Simulation summary

## triclinic LiMo3O4(PO4)3 (#2)
r2SCAN+U results
magnetic moment: 0.00 μB per atom

## A15 V3Au, V 2p level, reference: vanadium, in space group 229
r2SCAN results
Fermi-referenced E_B: 511.88 eV
XPS binding energy shift: -0.22 eV
core-level shift excluding final-state screening: 0.28 eV
screening contribution to the core-level shift: -0.50 eV

## BC8 Si
r2SCAN results
Si 3p contribution to N(E_F) in states per eV per Si atom: 0.034

## GeO2(110) [P42/mnm]/SrCN2(11-20) [R-3m] heterostructure
r2SCAN+rVV10 with HSE06 band edges results
E_v(GeO2) - E_v(SrCN2): -0.882 eV
E_c(GeO2) - E_c(SrCN2): -1.54 eV